Simulation summary

With r2SCAN, we obtain for tetragonal YHfIr2 [P4/mmm, #123] a cell volume of 74.60 Å³ and a number of atoms in the cell of 4.

Calculations on cubic KAt [Pm-3m, #221] with r2SCAN+rVV10 yield a cell volume (2 atoms) of 82.56 Å³.

Calculations on Co7Pd24Pb [Pm-3m] with r2SCAN yield a cell volume (32 atoms) of 465.9 Å³.

Calculations on rhombohedral In5P3As2 [R3m, #160] with PBEsol yield a cell volume (hexagonal axes) of 795.4 Å³, a number of formula units Z of 3 and a volume per atom of 26.51 Å³.